Computed values

Formula	Space group	Theory	Result
VNbCN	P3m1, #156	PET-MAD-S 1.6 (machine-learned potential)	volume of the conventional unit cell (4 atoms) 39.43 Å³
Fe2RuH6	I4/mmm, #139	r2SCAN	volume of the conventional unit cell 127.8 Å³; number of formula units Z 2
Tl2HgSnSe4	I-42m	HSEsol	volume of the conventional unit cell (Z = 2) 439.4 Å³
HfZr5CN5	Cm, #8	PET-MAD-S 1.6 (machine-learned potential)	volume of the conventional unit cell (24 atoms) 293.5 Å³; volume per atom 12.23 Å³
LaMnO(AsO4)	P-1	r2SCAN	volume of the conventional unit cell 240.8 Å³; number of formula units Z 2
TaRh2Ni	P4/mmm	PBEsol	volume of the conventional unit cell (Z = 1) 54.10 Å³
Hf6PdGa2	P-62m, #189	r2SCAN	volume of the conventional unit cell 178.1 Å³; number of formula units Z 1; volume per atom 19.79 Å³
Al34(NH)4(NH2)N31	Cm, #8	r2SCAN	volume of the conventional unit cell (Z = 2) 1514 Å³
TlAsO2	Cc, #9	r²SCAN+rVV10	volume of the conventional unit cell 293.1 Å³; number of atoms in the cell 16
TcRu	P-6m2, #187	r2SCAN	volume of the conventional unit cell (2 atoms) 27.64 Å³
Nb2V3Pt	P63/mmc, #194	r2SCAN	volume of the conventional unit cell (Z = 2) 183.5 Å³; volume per atom 15.29 Å³
Ti3WCN3	P4/mmm	PBEsol	volume of the conventional unit cell 76.37 Å³; number of formula units Z 1; volume per atom 9.546 Å³
Zn6STe5	P3m1	PBEsol	volume of the conventional unit cell (12 atoms) 317.7 Å³; volume per atom 26.47 Å³
AgPbAsS3	P21/c, #14	PET-MAD-S 1.6 (machine-learned potential)	volume of the conventional unit cell 575.3 Å³; number of formula units Z 4
InAl3Sb4	R3m, #160	PBEsol	volume of the conventional unit cell (hexagonal axes) 734.3 Å³; number of formula units Z 3
ScZr2Al	I4/mmm, #139	r2SCAN	volume of the conventional unit cell (8 atoms) 169.3 Å³
BiSc3S6	Ia-3, #206	HSE06	volume of the conventional unit cell (80 atoms) 1832 Å³
CuFeNbO4	P4322, #95	PBE+U	volume of the conventional unit cell 369.3 Å³; number of atoms in the cell 28
Hf2ZrTiSe8	I-42m, #121	PBEsol	volume of the conventional unit cell 548.6 Å³; number of formula units Z 2
Y3AsSe2	Immm	r²SCAN+rVV10	volume of the conventional unit cell (Z = 2) 287.2 Å³
VNb2N3	P-3m1, #164	PET-OMat-S (machine-learned potential)	volume of the conventional unit cell (12 atoms) 123.6 Å³; volume per atom 10.30 Å³
CdAl2SiAs4	P-42m, #111	r²SCAN+rVV10	volume of the conventional unit cell (Z = 1) 185.6 Å³
Ga3PAsSb	Imm2	r2SCAN	volume of the conventional unit cell (Z = 2) 285.5 Å³
LaPt2Al2	P4/mmm	vdW-DF3-opt2	volume of the conventional unit cell (Z = 1) 98.43 Å³
La3Sc3As2S	Cm, #8	PBEsol	volume of the conventional unit cell 442.8 Å³; number of atoms in the cell 18
Ra2Pt	Fm-3m, #225	r²SCAN+rVV10	volume of the conventional unit cell (12 atoms) 481.3 Å³
W2Co4NiPt	Cmmm, #65	PBEsol	volume of the conventional unit cell (Z = 2) 190.5 Å³
CoZn3	P63/mmc, #194	r²SCAN+rVV10	volume of the conventional unit cell (8 atoms) 101.0 Å³; volume per atom 12.63 Å³
Pt3Ga2Al2	R-3m, #166	r2SCAN	volume of the conventional unit cell (hexagonal axes) 329.1 Å³; number of atoms in the cell 21; volume per atom 15.67 Å³
Ni3Si	Pm-3m	PBE	volume of the conventional unit cell 43.09 Å³; number of atoms in the cell 4
K2Hg2NiSe4	C2/m, #12	r²SCAN+rVV10	volume of the conventional unit cell 533.9 Å³; number of atoms in the cell 18
Zr5S9Se	P3m1	PBE+D3(BJ)	volume of the conventional unit cell 330.7 Å³; number of formula units Z 1; volume per atom 22.05 Å³